- Hf3C2O (No. 164): r²SCAN volume of the conventional unit cell (6 atoms) 74.24 Å³, volume per atom 12.37 Å³
- NiCr2S4 (P21/m): r2SCAN+rVV10 volume of the conventional unit cell 222.0 Å³, number of formula units Z 2
- indium niobium oxide In2NbO5 (No. 15): r²SCAN volume of the conventional unit cell 847.4 Å³, number of atoms in the cell 64, volume per atom 13.24 Å³
- C14 YMg2: r²SCAN volume of the conventional unit cell 312.8 Å³, number of atoms in the cell 12
- HfZn7 (Fm-3m): PET-OMAD-S (machine-learned potential) volume of the conventional unit cell (32 atoms) 490.4 Å³, volume per atom 15.33 Å³
- hafnium zirconium niobium nitride HfZrNbN2 (No. 160): PET-OMat-S (machine-learned potential) volume of the conventional unit cell (hexagonal axes, Z = 3) 205.6 Å³
- CoAuNi (I4mm): PET-OMat-S (machine-learned potential) volume of the conventional unit cell (Z = 2) 79.80 Å³
- zirconium niobium arsenide ZrNbAs (No. 59): r²SCAN volume of the conventional unit cell 110.3 Å³, number of atoms in the cell 6